r²SCAN gives the (1 0 1) surface of P2 S6 Zr1 (space group P42/m, tetragonal) (top layer 2 S, then S) an isotropic part of the surface stress tensor (positive for tension) of 0.3 N/m. r2SCAN+rVV10 predicts that the (0 0 1) surface of As2 Ba2 Pd1 (space group C2/m, monoclinic) (top layer Ba, then As and Pd) has an isotropic part of the surface stress tensor (positive for tension) of 0.5 N/m. r²SCAN predicts that the (111) surface of Ca2ZrTiN4 (space group P2/m) (ending in 2 N over Ca2ZrTi) has an isotropic part of the surface stress tensor (positive for tension) of 1.5 N/m. r²SCAN predicts that the (1 0 0) surface of ytterbium orthovanadate (space group I41/amd, tetragonal) (top layer O, then YbVO2) has an isotropic part of the surface stress tensor (positive for tension) of 1.4 N/m. r²SCAN gives the (2 0 1) surface of Hf3 Si2 (space group P4/mbm, tetragonal) (top layer Si, then Hf) an isotropic part of the surface stress tensor (positive for tension) of 1.9 N/m. r²SCAN predicts that the (10-10) surface of hexagonal holmium(III) hydroxide (top layer O, then 2 H) (remark: 4f levels left out) has an isotropic part of the surface stress tensor (positive for tension) of 0.6 N/m. r2SCAN+rVV10 gives the (1 1 0) surface of Cd2 Se1 Te2 Zn1 (space group Cmc21, orthorhombic) (top layer ZnSe, then CdTe) an isotropic part of the surface stress tensor (positive for tension) of 0.1 N/m. r²SCAN predicts that the (1 1 0) surface of Co2CrGa Heusler alloy (top layer Co2CrGa, then Co2CrGa) has an isotropic part of the surface stress tensor (positive for tension) of 0.7 N/m. r²SCAN predicts that the (1 0 0) surface of Co4 Mg1 Tb1 (space group F-43m, cubic) (top layer half a plane of Mg, then 2 Co) has an isotropic part of the surface stress tensor (positive for tension) of 1.2 N/m. r²SCAN gives the (1 1 2) surface of Co1 Ir3 (space group I4/mmm, tetragonal) (top layer Co1 Ir3, then Co1 Ir3) an isotropic part of the surface stress tensor (positive for tension) of 3.8 N/m. r2SCAN+rVV10 predicts that the (001) surface of C2H3KS3 (space group P21/c) (ending in H over S) has an isotropic part of the surface stress tensor (positive for tension) of 0.1 N/m. r²SCAN gives the (1 0 0) surface of Ga2 Rh1 Ru1 (space group Fm-3m, cubic) (top layer half a plane of Ga, then RuRh) an isotropic part of the surface stress tensor (positive for tension) of 0.8 N/m.